Calculated properties

compound	symmetry	case	method	result
LaBaLiTeO6	F-43m	-	r²SCAN shifted to the HSE06 gap	photon energy at which the direct absorption coefficient reaches 10 μm⁻¹ 5.57 eV; direct absorption coefficient at 589 nm 0.00 per μm; theoretical maximum power conversion efficiency of a 0.5 μm thick solar cell from direct absorption 0.0 %
C16H30N4O2S2	P-1	-	r²SCAN+rVV10	ΔHf -0.21 eV atom⁻¹
tetragonal CuSrO2	-	-	r2SCAN meta-GGA	magnetic moment per atom 0.00 μ_B/atom
UBa2Na2O2S4	P-1	S-on-O antisite defect (S_O)	r²SCAN with HSE06 band edges	E(2+/+) - E_VBM 0.50 eV; E_CBM - E(2+/+) 2.06 eV; E(+/0) - E_VBM 0.51 eV; donor ionization energy (+/0) 2.05 eV
AlVO3	P21/m	at 600 K	r²SCAN+U	wavenumber below which modes carry 50% of the heat in a polycrystal with 100 nm grains 147 cm-1; wavenumber below which modes carry 90% of the heat in a polycrystal with 100 nm grains 379 cm-1
GaGeSbSe	P3m1	-	r²SCAN+rVV10 and r²SCAN	electron Fröhlich coupling constant 0.120; stabilisation energy of the electron polaron 3.1 meV; electron polaron effective mass 0.17 m_0; Fröhlich coupling constant α for holes 0.187; polaronic binding energy of a hole 4.8 meV; polaron mass for holes 0.28 m_0
PbZnCa	P6_3mc	-	HSE06+SOC	Seebeck coefficient α at 300 K without doping -23 μV K⁻¹; Seebeck coefficient α at 600 K without doping -42 μV K⁻¹; Seebeck coefficient α at 900 K without doping -55 μV K⁻¹
ZrVSi	I4/mmm	-	r2SCAN meta-GGA	N(EF) 0.42 per eV per atom